Computed values

1. GdInO3 in Pnma: PBEsol unit-cell volume 261.6 Å³, number of atoms in the cell 20
2. Li2CdSnTe3Se in Cm: PET-MAD-S 1.6 (machine-learned potential) unit-cell volume 496.1 Å³, number of atoms in the cell 16
3. HgSnZn2Te4 in C2/m: PBEsol unit-cell volume 407.9 Å³, number of formula units Z 2
4. B4O3N2 in P1: r2SCAN+rVV10 unit-cell volume (Z = 1) 83.61 Å³
5. CrTa2S6 in P-31m: r2SCAN+rVV10 unit-cell volume (9 atoms) 174.8 Å³, volume per atom 19.42 Å³
6. RbScS2 in R-3m: LDA unit-cell volume (hexagonal axes) 271.6 Å³, number of formula units Z 3
7. Ba2Sr2PbGeS8 in Pm: HSE06 unit-cell volume 395.2 Å³, number of formula units Z 1
8. MgSb2 in Immm: r2SCAN unit-cell volume (12 atoms) 314.2 Å³
9. LaB2 in I4/mmm: PBEsol unit-cell volume (Z = 2) 108.9 Å³, volume per atom 18.15 Å³
10. LiCu2InTiSe4 in P-42m: HSE06 unit-cell volume (9 atoms) 234.1 Å³
11. HfZr2NbO8 in I-4: MACE-MPA-0 (machine-learned potential) unit-cell volume (24 atoms) 276.1 Å³
12. Mn2O3 in Pa-3: r2SCAN+U unit-cell volume (80 atoms) 847.2 Å³
13. Sr2Au2GeSi in P4mm: r2SCAN unit-cell volume 147.9 Å³, number of atoms in the cell 6
14. C6F4I2 in P21/c: r2SCAN+D3(BJ) unit-cell volume (24 atoms) 423.0 Å³
15. SrGa2H2 in P-3m1: HSEsol unit-cell volume 75.65 Å³, number of atoms in the cell 5
16. BeHgZn2S4 in R3m: HSE06 unit-cell volume (hexagonal axes) 476.2 Å³, number of atoms in the cell 24
17. PtBeGe in F-43m: PBE unit-cell volume 187.9 Å³, number of atoms in the cell 12, volume per atom 15.66 Å³
18. NaY(BH4)4 in C2221: r2SCAN unit-cell volume (88 atoms) 949.5 Å³
19. W2RuPt in P4/mmm: r2SCAN unit-cell volume (4 atoms) 59.99 Å³
20. Ba2PbO3 in P21/c: HSE06 unit-cell volume (Z = 4) 505.2 Å³
21. K3LaF6 in C2/m: SevenNet-l3i5 (machine-learned potential) unit-cell volume 428.8 Å³, number of atoms in the cell 20
22. BaAu2SnTe4 in I222: WC unit-cell volume 525.4 Å³, number of formula units Z 2
23. CaTm5MgS8 in Immm: r2SCAN unit-cell volume (Z = 2) 628.8 Å³
24. Hf2Si3 in P2/m: r2SCAN unit-cell volume (Z = 2) 178.1 Å³